Simulation summary

At the DFT (r2SCAN) level, Eu2HfO4 (space group P21/c) shows a unit cell volume (Z = 2) of 209.9 Å³.
At the DFT (r2SCAN) level, Ca5Ge3 (space group I4/mcm) shows a unit cell volume (Z = 4) of 876.2 Å³ and a volume per atom of 27.38 Å³.